DFT results

At the r²SCAN level, Ba3LaInO6 (R-3c) (at 600 K) shows a cubic-to-harmonic force ratio in percent at classical thermal displacements of 23, a 100 × τ_4ph⁻¹/τ_total⁻¹ for heat-carrying modes of 13 and a percentage contribution of tunneling to thermal conductivity of 28.

According to r²SCAN, Na3GaB4O9 (P21/m) (evaluated at temperature T = 300 K) has a cubic-to-harmonic force ratio in percent at classical thermal displacements of 13, a 100 × τ_4ph⁻¹/τ_total⁻¹ for heat-carrying modes of 9 and a percentage contribution of tunneling to thermal conductivity of 12.